PBE+D3(BJ) gives ScB5N6 in R32, no. 155 a volume of the unit cell (hexagonal axes) of 342.0 Å³ and a number of atoms in the cell of 36.

r2SCAN+rVV10 predicts that CaZnIn in P-62m, no. 189 has a unit cell volume (9 atoms) of 211.6 Å³.

r2SCAN gives YInScAlO6 in R3, no. 146 a cell volume (hexagonal axes, 30 atoms) of 343.0 Å³.

MACE-MPA-0 (machine-learned potential) predicts that CsCuBr3 in P6_3/mmc, no. 194 has a unit cell volume (Z = 2) of 328.6 Å³.

r2SCAN predicts that BaSe3 in P-421m has a unit-cell volume (Z = 2) of 231.8 Å³ and a volume per atom of 28.97 Å³.

r2SCAN gives NiIr3 in Cmmm, no. 65 a cell volume V of 108.6 Å³ and a number of atoms in the cell of 8.

r2SCAN gives Sc6Ru2LiAg3 in I4mm, no. 107 a cell volume V (Z = 2) of 449.0 Å³.

PBE predicts that Zr2CAl MAX phase in P6_3/mmc, no. 194 has a volume of the unit cell of 139.4 Å³, a number of formula units Z of 2 and a volume per atom of 17.42 Å³.